## Pt2Mo-type VNi2 in Immm
r²SCAN results
reflectance trough wavelength: 660 nm
dip reflectance: 59 %

## Ru$_{4}$CoSc$_{5}$ in No. 123
r²SCAN results
reflectance trough wavelength: 640 nm
dip reflectance: 37 %

## SnZnSc$_{2}$ in No. 123
r²SCAN results
reflectance trough wavelength: 600 nm
dip reflectance: 42 %

## BiCaSrF$_{2}$ in No. 107
r²SCAN results
reflectance trough wavelength: 440 nm
dip reflectance: 7 %